Within r2SCAN+rVV10, Cs2Ge2Se5 (space group C2/c) is found to have a calculated band gap of 2.10 eV. A Sb atom occupying a Sn lattice site (Sb_Sn) in SnS2 (space group R-3m) (3a position (0, 0, 0), optimal growth conditions for forming this defect) was studied in r2SCAN+rVV10 with HSE06 band edges, where its formation energy with Fermi level at valence band top (charge +1) equals -0.95 eV, its formation energy with Fermi level at valence band top (charge 0) equals 0.49 eV and its formation energy with Fermi level at valence band top (charge -1) equals 2.36 eV. Within GFN1-xTB (tight binding), Ga3AlNAs3 (space group Pm) (+1% biaxial strain in the (001) plane) is found to have a volume of 20.5 Å³/atom. Within r²SCAN, CeCmO4 (space group I41/amd) is found to have a largest atomic moment of 5.79 μB, a magnetisation of 0.00 T and a lead of parallel spins over the best other order of -28 meV per magnetic atom. Within r²SCAN, FeCoSi2 (space group P21) is found to have a states at the Fermi level of 0.14 per eV per atom. Within HSE06, Li5CoSeO2 (space group P4/mmm) (remark: doubtful: it includes the strain energy of another functional's geometry) is found to have a formation energy of -1.56 eV/atom. Mn3Co4Ge (space group R-3m) was studied in r²SCAN, where its largest atomic moment equals 3.12 μB, its magnetisation equals 1.65 T, its size of the spin polarisation at Fermi level equals 96 % and its lead of parallel spins over the best other order equals 13 meV per magnetic atom. Within r²SCAN, Ca2AlSbO6 (space group P21/c) is found to have an energy above hull of 0.0 meV/atom, a cohesive energy of 5.53 eV/atom, a density of 4.90 g/cm³ and a formation energy with spin-orbit coupling of -2.794 eV/atom.